DFT results

Within r2SCAN+D3(BJ), C22H14N2 (space group P21/c) (under an applied pressure of 3 GPa) is found to have a longest distance from C to its first shell of neighbours of 1.440 Å and a change in volume of -11.91 %.
Within rVV10, C10H14N4NiO10 (space group P-1) (under an applied pressure of 2 GPa) is found to have a longest distance from C to its first shell of neighbours of 1.501 Å and a change in volume of -9.389 %.